Simulation summary

BaAgBi (space group P63/mmc) / r2SCAN+rVV10 / permittivity at 633 nm (ε1) 17 / permittivity at 633 nm (ε2) 21
Zr3Ga (space group I4/mmm, tetragonal) / r2SCAN / permittivity at 633 nm (ε1) 0.68 / permittivity at 633 nm (ε2) 22
Y2RuZn2 (space group C2/m) / r2SCAN / permittivity at 633 nm (ε1) -4.5 / permittivity at 633 nm (ε2) 19
TmMnGe (space group P-62m) / r2SCAN / permittivity at 633 nm (ε1) 8.8 / permittivity at 633 nm (ε2) 18